In3NPAs [P3m1] by DFT-PBE => unit cell volume 145.3 Å³, number of atoms in the cell 6
hexagonal Fe2Ge [P6_3/mmc] by DFT-PBEsol => unit cell volume (Z = 2) 69.89 Å³, volume per atom 11.65 Å³
orthorhombic Cs2MgPb [Cmcm] by DFT-HSE06 => conventional cell volume (16 atoms) 793.0 Å³
trigonal Ti2MoC2Si [P3m1] by DFT-PBEsol => cell volume V (12 atoms) 140.4 Å³